Simulation summary

crystal, space group, case, functional, remark, result
Ga2B2As3Sb, R3m, -, DFT (LDA), -, shear modulus (Hill average) 63.30 GPa; Young's modulus (Hill average) 154.3 GPa; elastic constant C11 178.2 GPa; elastic constant C12 45.77 GPa; elastic constant C13 39.91 GPa; elastic constant C33 217.0 GPa
LiSnBr3, P2_1/m, "(010) surface plane, 4.3 Å film", DFT-PBEsol, -, surface energy 0.10 J/m2
Pm-3m KHgF3(100) on Fm-3m CsH(100), -, -, r²SCAN+rVV10, -, work of separation 2.06 J/m²; shortest distance across 1.69 Å; interface dipole 2.82 eV
α-aluminum(III) oxide, -, Si–Zn defect pair (Si_Al–Zn_Al), hybrid DFT (HSE06), some electrons of Si_Al–Zn_Al(-4) may be the host's own; Si_Al–Zn_Al(-4) may not be converged, metastable transition level above valence band (-3/-4) 8.05 eV; metastable transition level below conduction band (-3/-4) 0.06 eV
K8In11, R-3c, -, DFT (r2SCAN), -, volume 38.8 Å³/atom
ZnBeSe2, I-42d, "Al-for-Zn substitution, in the growth that favours it most", r²SCAN with HSE06 band edges, -, formation energy with Fermi level in mid gap 0.28 eV
Ag2SnSb, P2_1/m, "neutral vacancy on the Sn sublattice, 32-atom cell, from the pure elements", r²SCAN+SOC, doubtful: it includes the strain energy of another functional's geometry, formation energy 0.43 eV
Ca2Zn2Bi3, C2/m, "(001) surface plane, Ca termination above Bi", r²SCAN+rVV10, -, surface energy 0.56 J/m2
WCoNi, Imm2, -, r²SCAN+SOC, -, "orbital moments (spins along c, W) 0.000 μB; orbital moments (spins along c, Co) 0.108 μB; orbital moments (spins along c, Ni) 0.027 μB"
"AlP(100)/cubic ZnS(100) stack, fit 2", -, -, r²SCAN+rVV10, -, shortest distance across 2.30 Å
ZrPdP, P-62m, -, DFT (r2SCAN), -, nearest neighbours (Pd–P) 2.43 Å; nearest neighbours (Zr–P) 2.62 Å
ScZrIn, P63/mmc, "(0001) surface, ending in Zr over ScIn", DFT (r2SCAN), -, work function 2.88 eV
LuAuGe, P63mc, electrons, r²SCAN+SOC, "The undoped crystal's own electrons and holes change the coefficient by 10 μV/K or more up to 10²¹ per cm³ at 300 K, up to 10²¹ at 600 K and up to 10²¹ at 900 K, and the second set's often at heavier doping and lower temperature too. Those values hang on the overlap, and on giving electrons and holes the same relaxation time. r2SCAN can close a real gap", Seebeck coefficient at 300 K (doping 1e+18 per cm³) -46 μV/K; Seebeck coefficient at 300 K (doping 1e+19 per cm³) -47 μV/K; Seebeck coefficient at 300 K (doping 1e+20 per cm³) -57 μV/K; Seebeck coefficient at 300 K (doping 1e+21 per cm³) -61 μV/K
CsLiS, P-6m2, -, PET-OMAD-S (machine-learned potential), -, bulk modulus 25 GPa
CsK2SbS4, I-42m, -, hybrid DFT (HSE06), -, calculated band gap 3.57 eV
ScAuSn5, P4/mmm, -, hybrid DFT (HSE06), -, calculated band gap 0.00 eV
Mg3MoO6, R3, -, DFT (r2SCAN), signs depend on the cell's orientation, piezoelectric strain coefficient (d11) -2.2 pC/N; piezoelectric strain coefficient (d14) 7.1 pC/N; piezoelectric strain coefficient (d15) 17.0 pC/N; piezoelectric strain coefficient (d22) 4.1 pC/N; piezoelectric strain coefficient (d31) 1.1 pC/N; piezoelectric strain coefficient (d33) 3.0 pC/N
MgZrTeO6, P312, "+3% biaxial strain in the (11-20) plane, other dimensions held", PET-MAD-S 1.6+D3(BJ) (machine-learned potential), -, "energy relative to the unstrained cell 16.79 meV/atom; mean in-plane stress, positive in tension 6.776 GPa"
Zr4O5N2, P1, -, DFT (r2SCAN), -, volume 12.0 Å³/atom
ordered NbGaGe0.5Si0.5, Cmcm, -, DFT (r2SCAN), -, net magnetic moment 0.00 μB/atom
NaTl2U3Se8, R3m, -, r²SCAN+rVV10, -, calculated band gap 0.00 eV
Cs3TaCl7, P4/mbm, -, r²SCAN+rVV10, -, energy above hull 36 meV/atom; cohesive energy 3.87 eV/atom; density 3.84 g/cm³; formation energy with spin-orbit coupling -2.062 eV/atom
CuIn2AsSe2, I-4m2, -1.5% biaxial strain in the (001) plane, MACE-MPA-0 (machine-learned potential), -, lowest optical phonon at the zone centre (negative if imaginary) 46.77 cm⁻¹
ScMgZr2O, P4/mmm, -, DFT (r2SCAN), -, bulk modulus 113 GPa